First-principles data

## tetragonal Cu₂BeSnTe₄ (space group I4̄, No. 82)
phonons at Γ and the response to a field (r2SCAN) results
AMSET input static dielectric constant ε_0: 15.0
effective polar optical phonon energy: 23 meV

## rhombohedral CdSb₂I₂ (space group R3̄m, No. 166), temperature: 900, bands: hse06, carriers: electrons, doping: 19
phonons at Γ and the response to a field (r2SCAN+D4) results
AMSET input static dielectric constant ε_0: 10.3
effective polar optical phonon energy: 13 meV